{"compound": "YbZn2P2", "space_group": "P-3m1", "method": "r2SCAN", "volume of the unit cell [Å³]": 92.15, "number of formula units Z": 1}
{"compound": "CdTaVO6", "space_group": "Cm", "method": "PET-MAD-S 1.6+D3(BJ) (machine-learned potential)", "cell volume [Å³]": 223.0, "number of atoms in the cell": 18}
{"compound": "Zr2AgAuIn4", "space_group": "No. 38", "method": "MACE-MPA-0 (machine-learned potential)", "unit cell volume (16 atoms) [Å³]": 339.7}
{"compound": "NaPb2Fe2N3", "space_group": "No. 15", "method": "PET-OMat-S (machine-learned potential)", "unit cell volume [Å³]": 636.6, "number of atoms in the cell": 32}
{"compound": "Al3GaP2As2", "space_group": "No. 42", "method": "PET-OMAD-S (machine-learned potential)", "unit cell volume [Å³]": 690.3, "number of atoms in the cell": 32, "volume per atom [Å³]": 21.57}
{"compound": "Fe2Co4GaSi", "space_group": "P4/mmm", "method": "r2SCAN", "cell volume (Z = 1) [Å³]": 89.28, "volume per atom [Å³]": 11.16}
{"compound": "Nb6MoRh", "space_group": "Cmmm", "method": "PET-MAD-S 1.6 (machine-learned potential)", "unit-cell volume [Å³]": 274.2, "number of atoms in the cell": 16}
{"compound": "Hf2Ti3Ga4", "space_group": "No. 14", "method": "r2SCAN", "unit cell volume [Å³]": 310.3, "number of atoms in the cell": 18}
{"compound": "LiAlC", "space_group": "No. 70", "method": "r2SCAN", "volume of the conventional unit cell [Å³]": 495.8, "number of atoms in the cell": 48}
{"compound": "Pd4Al", "space_group": "I4/m", "method": "PBE", "conventional cell volume (Z = 2) [Å³]": 149.9}
{"compound": "AgNbS2", "space_group": "P63/mmc", "method": "r2SCAN", "unit cell volume (8 atoms) [Å³]": 141.3}
{"compound": "Li4O", "space_group": "No. 59", "method": "r2SCAN", "conventional cell volume [Å³]": 1067, "number of formula units Z": 16}
{"compound": "tin dioxide (SnO2)", "space_group": "No. 62", "method": "r2SCAN", "unit cell volume [Å³]": 157.9, "number of formula units Z": 4}
{"compound": "Ba3Be3AsP2H3", "space_group": "No. 146", "method": "r2SCAN", "cell volume (hexagonal axes) [Å³]": 640.3, "number of atoms in the cell": 36, "volume per atom [Å³]": 17.79}
{"compound": "stannane (SnH4)", "space_group": "No. 15", "method": "r2SCAN", "volume of the conventional unit cell (20 atoms) [Å³]": 328.8}
{"compound": "MnS·H2O", "space_group": "Pmmn", "method": "r²SCAN+rVV10", "unit-cell volume [Å³]": 124.3, "number of formula units Z": 2}